NaCl-type BiPu; DFT (r2SCAN); energy of formation: -0.79 eV/atom; vs expt.: formation enthalpy = -117 kJ/mol, or -0.60631 eV/atom (298 K)
trigonal Cd2Ge2K2O7 [P-31m]; PBE0; net moment: 0.00 μB/atom
NbGa3(001) [I4/mmm] on top of TiO2(112) [I4_1/amd]; r2SCAN+rVV10 with HSE06 band edges (remark: this method failed a lab check: a barrier's change between two metals on one substrate); electron barrier: 0.26 eV; hole barrier: 3.33 eV
orthorhombic Al2CV6 [Immm]; DFT (r2SCAN) (remark: without LO-TO splitting); top optical phonon: 732 cm-1
triclinic I3O9Tl2 [P-1], small hole polaron; DFT (r2SCAN); trapping energy: 0.83 eV; level above valence band: 1.87 eV; distortion energy: 1.04 eV
tetragonal CaCs2GeI6 [P4/mmm]; r2SCAN+rVV10; mean electron mass: 0.21 m_e
CCr2Ge MAX phase; revPBE+D3; bulk modulus: 208 GPa; vs expt.: bulk modulus = 169 GPa (anvil cell compression)
tetragonal Ir5Sb5Ta4 [I-4]; DFT (r2SCAN); calculated least direct gap with spin-orbit coupling: 1.48 eV